Simulation summary

CdCuCsSeS in C2/m was studied in DFT-HSE06 (remark: doubtful: the cell and its end members may not have kept one structure), where its enthalpy of mixing ΔH_mix from the Cmme end members CsCuCdSe2 and CsCuCdS2 equals 2.226 meV atom⁻¹.